First-principles data

[DFT-r2SCAN] Ta3Ir5 (Amm2): unit cell volume = 246.1 Å³, number of atoms in the cell = 16, volume per atom = 15.38 Å³
[DFT-PBE] CaV4Sb12 (Im-3, no. 204): unit cell volume = 894.5 Å³, number of atoms in the cell = 34
[r2SCAN+rVV10] Fr4IBr3 (Cmmm): unit cell volume = 839.0 Å³, number of formula units Z = 2
[PET-OMat-S (machine-learned potential)] Rh4PdGa5 (P4/mmm): unit cell volume (10 atoms) = 142.6 Å³
[DFT-PBEsol] SbGa3P2As2 (R3m, no. 160): unit cell volume (hexagonal axes, Z = 3) = 561.9 Å³, volume per atom = 23.41 Å³
[r2SCAN+rVV10] tantalum(IV) sulfide (TaS2) (P63/mmc, no. 194): unit cell volume (6 atoms) = 127.9 Å³
[DFT-HSE06] MnPtNi4 (Cmmm, no. 65): unit cell volume (12 atoms) = 151.6 Å³, volume per atom = 12.64 Å³
[DFT-r2SCAN] Cd6SSe5 (Cm): unit cell volume = 679.4 Å³, number of atoms in the cell = 24
[DFT-r2SCAN] ScFeC2 (P4/nmm, no. 129): unit cell volume (8 atoms) = 82.96 Å³
[DFT-HSE06] antifluorite Be2Si: unit cell volume = 146.7 Å³, number of formula units Z = 4
[PBEsol+U] EuAg3Ga (I4mm, no. 107): unit cell volume (Z = 2) = 211.3 Å³
[r2SCAN+SOC] ZrMo2C2 (Immm): unit cell volume = 134.4 Å³, number of atoms in the cell = 10
[DFT-PBEsol] AuPd4NiSn2 (Amm2, no. 38): unit cell volume = 249.9 Å³, number of formula units Z = 2, volume per atom = 15.62 Å³
[GFN1-xTB (tight binding)] Ga5AlN6 (Cm, no. 8): unit cell volume (24 atoms) = 308.4 Å³
[r2SCAN+D3(BJ)] AsS2 (P-3m1, no. 164): unit cell volume (3 atoms) = 59.86 Å³
[CHGNet 0.3.0 (machine-learned potential)] MnRu2Sn (R-3m, no. 166): unit cell volume (hexagonal axes) = 182.1 Å³, number of formula units Z = 3
[DFT-r2SCAN] pyrite-type magnesium dioxide: unit cell volume = 112.9 Å³, number of atoms in the cell = 12
[SOGGA] CsPH2 (Imm2, no. 44): unit cell volume = 201.0 Å³, number of atoms in the cell = 8
[r2SCAN+rVV10] NbSn4S8Se2 (P3m1): unit cell volume = 343.6 Å³, number of atoms in the cell = 15
[DFT-r2SCAN] MgRu5 (C2, no. 5): unit cell volume (Z = 24) = 2143 Å³
[GFN1-xTB (tight binding)] Ga4Al2BAs7 (R3m, no. 160): unit cell volume (hexagonal axes) = 913.3 Å³, number of formula units Z = 3
[PET-OMat-S (machine-learned potential)] CdZn3Se4 (Pm, no. 6): unit cell volume = 200.9 Å³, number of formula units Z = 1
[DFT-r2SCAN] LaHf2Zn (P4/mmm, no. 123): unit cell volume (Z = 1) = 90.58 Å³, volume per atom = 22.64 Å³
[DFT-PBEsol] RuNiAl2 (P4/mmm, no. 123): unit cell volume (4 atoms) = 49.81 Å³